formula & symmetry & case & functional & remark & result \\
\hline
tetragonal CaTeO$_{4}$ & I4$_{1}$/a & - & r2SCAN shifted to the HSE06 gap & - & threshold energy for direct absorption of 1 per micrometer 4.16 eV; computed absorption threshold measured from the band-gap energy 0.02 eV; threshold energy for direct absorption of 10 per micrometer 4.69 eV; coefficient of direct absorption for 589 nm light 0.00 per μm; theoretical maximum power conversion efficiency of a 0.5 μm thick solar cell from direct absorption 0.0 % \\
orthorhombic W$_{3}$NiB$_{3}$ & Cmcm & - & r2SCAN meta-GGA & - & interband ε$_{2}$ at 0.5 eV 57; interband ε$_{2}$ at 0.75 eV 55; interband ε$_{2}$ at 1 eV 47; interband ε$_{2}$ at 1.25 eV 34; interband ε$_{2}$ at 1.5 eV 29; interband ε$_{2}$ at 2 eV 26 \\
cubic V$_{3}$Sn & Pm$\bar{3}$n & (310)-oriented surface & r2SCAN meta-GGA & - & vacuum work function 3.99 eV \\
FeCo6Ni2 & - & (001) film, about 10 Å thick (on the ordered crystal's own axes), with Mn for the outermost Co & HSE06 hybrid DFT & doubtful & vacuum work function 4.01 eV \\